Calculated properties

Ru(0001) coating on tetragonal zirconia-type HfO₂(001) | r2SCAN+rVV10 with HSE06 band edges | Schottky barrier to the conduction band: 2.23 eV
AlNbO₄(001) (C2/m) grown on SrTiO₃(100) (Pm3̄m) | r2SCAN+rVV10 | work of separation (WoS): 1.82 J m⁻² | shortest distance across the interface: 1.95 Å | dipole-induced potential shift at the interface: 0.889 eV
YScAu₆ (space group Pmm2) | DFT (r2SCAN) | V_zz at the Y nucleus: -1.36 ×10²¹ V/m² | Y quadrupolar asymmetry parameter η_Q: 0.97 | V_zz at the Sc nucleus: 0.71 ×10²¹ V/m² | Sc quadrupolar asymmetry parameter η_Q: 0.60 | magnitude of C_Q(Sc): 3.79 MHz | highest Sc NQR frequency: 0.781 MHz
LuScSe₂BrCl (space group Pmm2) | DD-RSH-CAM | calculated lowest direct bandgap: 3.410 eV
SrGaAlTe₄ (space group P4/nbm) | r2SCAN+rVV10 | u_rms of Te along c at 298 K: 0.108 Å | 298 K rms displacement ⟨u_⊥c²⟩^(1/2) of tellurium atoms: 0.117 Å
C₅H₁₁MnNO₆ (space group Cc) | r2SCAN+U+rVV10 | hydrostatic pressure coefficient of the energy gap: -164 meV/GPa | calculated dE_g/d ln V: 3.98 eV | calculated volume deformation potential of the minimum direct band gap: 3.80 eV | volume dependence of the magnetic moment, ∂ln m/∂ln V: 0.02 | B: 24.3 GPa
K₂AgSb₃O₉ (space group Pn3̄), antimony vacancy (V_Sb) | r2SCAN with HSE06 band edges | reorganization energy for electron capture by the q = +1 defect: 0.51 eV | average vibrational quantum for electron capture by a centre of charge +1: 63 meV | lower limit on the Huang–Rhys factor for electron capture by a center of charge +1: 8.0
CsPd₂P₂ (space group I4/mmm), (001) surface plane | DFT (r2SCAN) | work function φ: 0.84 eV